Computed values

Q: What does r2SCAN meta-GGA give for SrFeGe in P4/nmm?
A: The shear modulus is 33.0 GPa, the elastic modulus is 80.7 GPa, the Poisson's ratio ν is 0.22, the ρ_calc is 5.26 g/cm3, the modulus of hydrostatic compression is 46.9 GPa and the universal anisotropy index A^U is 0.99.

Q: What does PBEsol+SOC give for ζ-Fe2N-type ditungsten carbide?
A: The ωp is 4.3 eV, the ⟨v_F²⟩^(1/2) is 0.41 ×10⁶ m/s, the N(EF) for both spins is 0.53 per eV per atom, the electron–phonon coupling constant λ is 0.72, the λtr is 0.72 and the energy below which phonons contribute 50% of the transport coupling constant λtr is 16 meV.

Q: What does r2SCAN+rVV10 give for C14H12ClN3OS in P-1?
A: The oxygen electric field gradient (Vzz) is -16.5 ×10²¹ V/m², the O-site field-gradient asymmetry parameter is 0.07, the O NQCC (absolute value) is 10.2 MHz, the highest O NQR frequency is 3.07 MHz, the sulfur electric field gradient (Vzz) is 20.3 ×10²¹ V/m² and the S-site field-gradient asymmetry parameter is 0.91.

Task: estimate the r2SCAN with hybrid band edges result for a-Sr0.6Si0.4O1.02N0.25 in contact with GaN (remark: a learned potential made the glass; this method failed a lab check: barrier for electrons).
Answer: conduction-edge offset (insulator minus the semiconductor) 1.785 eV

Task: estimate the r2SCAN+rVV10 result for K3NbTe2S2 in Fmm2.
Answer: nearest-neighbour Nb–S distance 2.25 Å, nearest-neighbour Nb–Te distance 2.66 Å and nearest-neighbour K–S distance 3.19 Å

Task: estimate the r2SCAN+U result for potassium cobalt oxide (K2CoO2) in P21/c.
Answer: magnetic moment per atom 0.00 Bohr magnetons per atom

Q: What does r2SCAN meta-GGA give for Ti2FeNiPd2Al2 in P-4m2?
A: The plasma energy ħω_p is 3.68 eV, the Fermi velocity vF (rms) is 3.60 ×10⁵ m/s, the product of resistivity and mean free path is 13.6 ×10⁻¹⁶ Ω m², the plasma frequency along the direction where it is lowest is 3.67 eV, the largest principal plasma frequency is 3.70 eV and the electrical resistivity times electron mean free path (ρ·λ) for transport along the best axis is 13.3 ×10⁻¹⁶ Ω m².

Task: estimate the r2SCAN+rVV10 result for Cs2GeS3 in C2/m.
Answer: avg. Bader vol. (Cs) 38.9 Å^3, avg. Bader vol. (Ge) 13.3 Å^3 and avg. Bader vol. (S) 36.0 Å^3

Q: What does r2SCAN+rVV10 give for BaSrZn intermetallic in P4/nmm?
A: The barium electric field gradient (Vzz) is -1.46 ×10²¹ V/m², the Ba-site field-gradient asymmetry parameter is 0.00, the Ba NQCC (absolute value) is 8.32 MHz, the highest Ba NQR frequency is 4.16 MHz, the strontium electric field gradient (Vzz) is 0.99 ×10²¹ V/m² and the Sr-site field-gradient asymmetry parameter is 0.00.

Task: estimate the r2SCAN+U result for iron(II) dihydrogen diphosphate in C2/c (temp. 600 K).
Answer: frequency below which phonons contribute 50% of κL in 100 nm grains 70 1/cm

Task: estimate the r2SCAN meta-GGA result for KTaB2O6 in Pmn21 (remark: has imaginary modes).
Answer: static dielectric constant 11.6

Task: estimate the PBEsol+DMFT result for HfZrCo4 in F-43m.
Answer: largest long-lived d-shell local moment in the paramagnetic state 0.249 Bohr magnetons, largest instantaneous d-shell moment m_inst 1.478 Bohr magnetons and mass enhancement factor 1.419